Simulation summary

crystal, symmetry, functional, remark, result
BaAl2SiS6, P1, DFT (r2SCAN), signs depend on the cell's orientation, electro-optic coefficient r32 1.35 pm/V; electro-optic coefficient r12 -1.34 pm/V; electro-optic coefficient r61 -1.32 pm/V; electro-optic coefficient r51 0.88 pm/V; electro-optic coefficient r23 -0.72 pm/V; electro-optic coefficient r42 -0.66 pm/V
Se2S, C2, r2SCAN and r2SCAN+rVV10, signs depend on the cell's orientation, electro-optic coefficient r61 13.3 pm/V; electro-optic coefficient r12 11.5 pm/V; electro-optic coefficient r22 -3.71 pm/V; electro-optic coefficient r43 2.85 pm/V; electro-optic coefficient r63 2.40 pm/V; electro-optic coefficient r32 1.30 pm/V
NaZnSiO3(OH), P2_12_12_1, DFT (r2SCAN), signs depend on the cell's orientation, electro-optic coefficient r52 0.05 pm/V; electro-optic coefficient r63 -0.03 pm/V; electro-optic coefficient r41 -0.01 pm/V
ZrNbO4F, P222_1, DFT (r2SCAN), signs depend on the cell's orientation, electro-optic coefficient r63 -4.00 pm/V; electro-optic coefficient r52 0.53 pm/V; electro-optic coefficient r41 -0.43 pm/V
ordered ZnTe0.5Se0.5, Cm, r2SCAN and r2SCAN+rVV10, signs depend on the cell's orientation, electro-optic coefficient r51 -1.24 pm/V; electro-optic coefficient r21 1.18 pm/V; electro-optic coefficient r62 1.18 pm/V; electro-optic coefficient r13 -1.15 pm/V
NbOI3, C2, r2SCAN and r2SCAN+rVV10, signs depend on the cell's orientation, electro-optic coefficient r22 -24.1 pm/V; electro-optic coefficient r32 -4.74 pm/V; electro-optic coefficient r12 -3.95 pm/V; electro-optic coefficient r43 -2.62 pm/V; electro-optic coefficient r61 -2.04 pm/V; electro-optic coefficient r52 -0.52 pm/V
KLaSiSe4, P2_1, r2SCAN and r2SCAN+rVV10, signs depend on the cell's orientation, electro-optic coefficient r32 1.53 pm/V; electro-optic coefficient r12 1.28 pm/V; electro-optic coefficient r22 -0.82 pm/V; electro-optic coefficient r52 -0.65 pm/V; electro-optic coefficient r61 0.63 pm/V; electro-optic coefficient r43 0.45 pm/V